Within r2SCAN, benavidesite (MnPb4Sb6S14) is found to have a C46 of -0.4 GPa.
Within r2SCAN, orthorhombic Pd3Sr2AsP2 [Immm] is found to have a C44 of 42.9 GPa, a C55 of 51.8 GPa and a C66 of 40.0 GPa.
tetragonal dinickel nitride [P4/mmm] was studied in r2SCAN, where its C11 equals 339 GPa, its C12 equals 186 GPa, its C13 equals 157 GPa, its C33 equals 604 GPa, its C44 equals 52.8 GPa and its C66 equals 106 GPa.
V2Cu [P21/m] was studied in r2SCAN, where its C44 equals 75.6 GPa, its C55 equals 62.6 GPa, its C66 equals 44.6 GPa, its C15 equals -3.7 GPa, its C25 equals 8.3 GPa and its C35 equals -8.9 GPa.
Within r²SCAN+rVV10, tetragonal Bi4Sc5 [I4/m] is found to have a C16 of 6.5 GPa.
triclinic Mn2Si4O11 [P-1] was studied in r²SCAN+U, where its C45 equals 10.8 GPa, its C46 equals 1.4 GPa and its C56 equals -8.2 GPa.
C9H18N2O4 [P21] was studied in r²SCAN+rVV10, where its C11 equals 26.2 GPa, its C12 equals 10.7 GPa, its C13 equals 7.9 GPa, its C22 equals 16.4 GPa, its C23 equals 5.7 GPa and its C33 equals 14.1 GPa.
monoclinic ZrRb2Te3 [P2_1/c] was studied in r²SCAN+rVV10, where its C11 equals 30.2 GPa, its C12 equals 14.4 GPa, its C13 equals 15.7 GPa, its C22 equals 24.1 GPa, its C23 equals 10.3 GPa and its C33 equals 31.2 GPa.
rhombohedral Rh3Pr2Si [R-3m] was studied in r2SCAN, where its C11 equals 231 GPa, its C12 equals 76.2 GPa, its C13 equals 100 GPa, its C33 equals 269 GPa, its C44 equals 20.8 GPa and its C14 equals -2.7 GPa.
monoclinic molybdic oxide [Pc] was studied in r2SCAN, where its C11 equals 58.4 GPa, its C12 equals -6.5 GPa, its C13 equals 17.3 GPa, its C22 equals 113 GPa, its C23 equals 38.2 GPa and its C33 equals 52.8 GPa.
monoclinic Al11MnCa [C2/m] was studied in r2SCAN, where its C44 equals 50.5 GPa, its C55 equals 44.4 GPa, its C66 equals 45.2 GPa, its C15 equals -1.8 GPa, its C25 equals -5.7 GPa and its C35 equals 0.3 GPa.
tetragonal Ga2TeS2 [I4_1md] was studied in r²SCAN+rVV10 and r²SCAN, where its C11 equals 69.5 GPa, its C12 equals 14.4 GPa, its C13 equals 16.4 GPa, its C33 equals 61.0 GPa, its C44 equals 25.4 GPa and its C66 equals 18.2 GPa.
Within r2SCAN, tetragonal MgScCa [P4/nmm] is found to have a C11 of 53.7 GPa, a C12 of 21.5 GPa, a C13 of 21.0 GPa, a C33 of 52.5 GPa, a C44 of 26.2 GPa and a C66 of 37.0 GPa.
double perovskite ReInSr2O6 was studied in r2SCAN, where its C46 equals -1.0 GPa.
Within r2SCAN, tetragonal BiPd6Te [P4/mmm] is found to have a C11 of 166 GPa, a C12 of 133 GPa, a C13 of 124 GPa, a C33 of 168 GPa, a C44 of 18.0 GPa and a C66 of 33.1 GPa.
hexagonal Co4SmB [P6/mmm] was studied in r2SCAN, where its C11 equals 251 GPa, its C12 equals 116 GPa, its C13 equals 105 GPa, its C33 equals 304 GPa and its C44 equals 73.8 GPa.